r2SCAN meta-GGA predicts that trigonal C1 Ga1 N1 Sc3 in P3̄m1 has a field gradient Vzz (Ga) of -19.2 ×10²¹ V/m², a field gradient's asymmetry (Ga) of 0.00, a quadrupole coupling size (Ga) of 79.3 MHz, a highest NQR line (Ga) of 39.7 MHz, a field gradient Vzz (C) of -0.38 ×10²¹ V/m² and a field gradient's asymmetry (C) of 0.00.
r2SCAN+rVV10 gives amorphous Hf86Al14 oxynitride with 49% N (remark: a learned potential made the glass) a density of 9.434 g/cm³, a Young's modulus of 167.878 GPa, a mean coordination of the cations of 5.730, a mean bond length of 2.108 Å and a formation energy of -2.648 eV/atom.
r2SCAN meta-GGA gives PuOs2Si2 in I4/mmm a site moments (Pu) of 4.96 μB.
r2SCAN meta-GGA predicts that tetragonal Ag1 Cu1 Ge1 Hg1 Se4 in I4̄ ((100)-plane biaxial strain: +1%, cell clamped out of plane) has an energy relative to the unstrained cell of 1.838 meV/atom and a mean in-plane stress, positive in tension of 1.162 GPa.
HSE06 hybrid DFT predicts that monoclinic niobium oxyphosphate (NbO(PO₄)) in P2₁/c has a calculated band gap of 4.07 eV.
r2SCAN+U predicts that rhombohedral F6 Mn1 Ni1 in R3̄ has an energy above hull of 0.0 meV/atom and a density of 4.12 g/cm³.
DFT (PBEsol) gives tetragonal H8 Sn2 Ti5 in P4/mmm a logarithmic mean energy of the phonons that couple of 14.0 meV, a London penetration depth without defects of 100 nm, a coherence length without defects of 253 nm and a product of λ and the phonons' mean square energy of 656 meV².
r2SCAN meta-GGA predicts that SrCdOS in P63mc has an energy above hull of 0.0 meV/atom, a cohesive energy of 4.08 eV/atom and a density of 4.77 g/cm³.
r2SCAN+rVV10 gives monoclinic C₁₅H₁₄INO in P2₁ a hole mass (along b) of 19 m_e, a hole mass (along [101]) of 26 m_e and a hole mass (at 24° from [10−1]) of 46 m_e.
HSE06 + SOC gives holes in MoTe2 in P-6m2 a Seebeck coefficient at 600 K (doping 1e+18 per cm³) of 590 μV/K, a Seebeck coefficient at 600 K (doping 1e+19 per cm³) of 393 μV/K, a Seebeck coefficient at 600 K (doping 1e+20 per cm³) of 204 μV/K and a Seebeck coefficient at 600 K (doping 1e+21 per cm³) of 75 μV/K.
r2SCAN+rVV10 predicts that orthorhombic Fe4 S3 in Pmma has a net moment of 0.00 μB per atom.
r2SCAN+U shifted to the HSE06 gap predicts that orthorhombic Ca1 Na2 O9 P2 V1 in Pnma has a refractive index at 589 nm (along a) of 1.71, a refractive index at 589 nm (along b) of 1.68 and a refractive index at 589 nm (along c) of 1.77.
HSE06 hybrid DFT gives lithium incorporated on the magnesium sublattice (Li(Mg)) in tetragonal Cd1 Mg6 O8 Zn1 in P4/mmm (1a (0, 0, 0)) a transition level above valence band (0/-1) of 0.04 eV and a transition level below conduction band (0/-1) of 2.92 eV.
r2SCAN meta-GGA predicts that monoclinic Mo1 O33 Ta12(101̄) in C2 (O termination above a half layer of Ta, a half layer of O, O (out of 3 O), a half layer of Ta, 2 O (out of 3 O), a half layer of O, a half layer of Ta and O) has a filled surface states above valence top of 0.46 eV and a tensile surface stress averaged over directions of 2.8 N/m.
r2SCAN meta-GGA predicts that orthorhombic Pd1 Sr1(001) in Cmcm (Pd1 Sr1 termination above Pd1 Sr1) has a work function of 2.97 eV.
HSE06 hybrid DFT gives trigonal In1 N2 Sc1 in P3̄m1 a calculated band gap of 1.77 eV.